Simulation summary

Q: What does DFT (PBEsol) give for MgYAu2 (P4/mmm)?
A: The shear modulus (Hill average) is 32.88 GPa, the Young's modulus (Hill average) is 87.84 GPa, the elastic constant C11 is 115.2 GPa, the elastic constant C12 is 65.34 GPa, the elastic constant C13 is 79.31 GPa and the elastic constant C33 is 131.3 GPa.

Task: estimate the r2SCAN meta-GGA result for Pd8Ga (I4/mmm).
Answer: permittivity at 633 nm (ε1) -14 and permittivity at 633 nm (ε2) 17